DFT results

| formula | space group | case | functional | remark | result |
|---|---|---|---|---|---|
| Si2N2O | Cmc21 | P on Si's site next to interstitial H | r²SCAN | - | Eb (positive = bound) for P(Si) (q = +1) + Hᵢ (q = -1) ⇌ (P(Si)-Hᵢ) (q = 0) 1.44 eV; Eb (positive = bound) for P(Si) (q = -1) + Hᵢ (q = -1) ⇌ (P(Si)-Hᵢ) (q = -2) 0.29 eV |
| α-quartz SiO2 | P3221 | Al on Si's site next to Al on Si's site | r²SCAN | - | Eb (positive = bound) for Al(Si) (q = -1) + Al(Si) (q = 0) ⇌ (Al(Si)-Al(Si)) (q = -1) 0.36 eV; Eb (positive = bound) for Al(Si) (q = -1) + Al(Si) (q = -1) ⇌ (Al(Si)-Al(Si)) (q = -2) -1.34 eV |
| zircon-type ZrSiO₄ | - | H-Y pair (Hᵢ–Y(Zr)) | PBE0 | - | Eb (positive = bound) for Y(Zr) (q = -1) + Hᵢ (q = +1) ⇌ (Y(Zr)-Hᵢ) (q = 0) 0.46 eV; Eb (positive = bound) for Y(Zr) (q = -1) + Hᵢ (q = -1) ⇌ (Y(Zr)-Hᵢ) (q = -2) -0.23 eV |
| monoclinic HfO₂ | - | Li-Sc pair (Liᵢ–Sc(Hf)) | HSE | some electrons of Sc_Hf–Li_i(-1) may be the host's own; some electrons of Li_i(-1) may be the host's own | Eb (positive = bound) for Fermi level at the conduction band minimum 0.05 eV |